Calculated properties

r2SCAN meta-GGA run on La2CCl (R-3m) finished: in-plane ρλ product = 15.77 10⁻¹⁶ Ω m², ρλ along the c-axis = 77.01 10⁻¹⁶ Ω m²
r2SCAN meta-GGA run on YNbP2 (R-3m, rhombohedral) finished: in-plane ρλ product = 17.73 10⁻¹⁶ Ω m², ρλ along the c-axis = 26.72 10⁻¹⁶ Ω m²
r2SCAN meta-GGA run on HfMo3 (P4/mmm, tetragonal) finished: in-plane ρλ product = 6.808 10⁻¹⁶ Ω m², ρλ along the c-axis = 7.054 10⁻¹⁶ Ω m²